Computed values

CsMgN3O6 in No. 146; r2SCAN0+SOC; volume of the conventional unit cell (hexagonal axes, 33 atoms) 443.4 Å³
ordered TaGe0.5Si1.5 in No. 99; PET-MAD-S 1.6 (machine-learned potential); volume of the conventional unit cell (6 atoms) 88.21 Å³; volume per atom 14.70 Å³
BaSrAuAg in No. 216; r2SCAN meta-GGA; volume of the conventional unit cell 491.4 Å³; number of formula units Z 4
L12 Fe3Ga; PET-OMat-S (machine-learned potential); volume of the conventional unit cell (4 atoms) 48.83 Å³; volume per atom 12.21 Å³
B33 ZrNi in No. 63; PBE0; volume of the conventional unit cell 131.4 Å³; number of atoms in the cell 8; volume per atom 16.43 Å³
CuCdO2 in P4/nmm; GGA-PBEsol; volume of the conventional unit cell 109.2 Å³; number of formula units Z 2; volume per atom 13.65 Å³
PtPdS4 in No. 10; PBE+D3(BJ); volume of the conventional unit cell 101.0 Å³; number of formula units Z 1
Ca26ThC27Se9 in P3m1; B3LYP; volume of the conventional unit cell (63 atoms) 1228 Å³
Sr2ZrSnO6 in No. 6; r2SCANh; volume of the conventional unit cell 183.4 Å³; number of formula units Z 1
Sc3GaAl2N6 in No. 12; PET-OMat-S (machine-learned potential); volume of the conventional unit cell (Z = 2) 245.0 Å³; volume per atom 10.21 Å³
CrPt6Al in P4/mmm; r2SCAN meta-GGA; volume of the conventional unit cell (Z = 1) 118.2 Å³
alpha-stannous telluride; DFT-LDA; volume of the conventional unit cell (hexagonal axes) 179.6 Å³; number of formula units Z 3; volume per atom 29.94 Å³